Computed values

Q: What does r2SCAN meta-GGA give for Y9Mg4Co in P63/mmc?
A: The shear modulus is 25.5 GPa, the E is 64.3 GPa, the Poisson coefficient is 0.26, the ρ_calc is 4.00 g cm⁻³, the bulk modulus under hydrostatic loading is 45.0 GPa and the elastic anisotropy (universal index) is 0.07.

Q: What does r2SCAN meta-GGA give for cubic Laves phase LaMg2?
A: The shear modulus is 22 GPa and the E is 55 GPa.

Q: What does r²SCAN+rVV10 give for DyHCl2 in P63/mmc?
A: The shear modulus is 21 GPa and the E is 51 GPa.

Q: What does r²SCAN+rVV10 give for Ag2HgGeTe3S in Cm?
A: The shear modulus is 11.8 GPa, the E is 32.2 GPa, the Poisson coefficient is 0.36, the ρ_calc is 6.48 g cm⁻³, the bulk modulus under hydrostatic loading is 38.3 GPa and the elastic anisotropy (universal index) is 1.7.

Task: estimate the r2SCAN meta-GGA result for Pb3BiIr4O14 in R-3m.
Answer: shear modulus 100 GPa and E 253 GPa

Task: estimate the r2SCAN meta-GGA result for La2Pt4GeSi3 in P-4m2.
Answer: shear modulus 53.8 GPa, E 144 GPa, Poisson coefficient 0.34, ρ_calc 10.9 g cm⁻³, bulk modulus under hydrostatic loading 149 GPa and elastic anisotropy (universal index) 0.92

Task: estimate the r2SCAN meta-GGA result for W3RuIr2 in P4/mmm.
Answer: shear modulus 184 GPa, E 469 GPa, Poisson coefficient 0.28, ρ_calc 19.3 g cm⁻³, bulk modulus under hydrostatic loading 349 GPa and elastic anisotropy (universal index) 0.69

Q: What does r2SCAN meta-GGA give for Al15Ge16VO48 in P312?
A: The shear modulus is 75 GPa and the E is 193 GPa.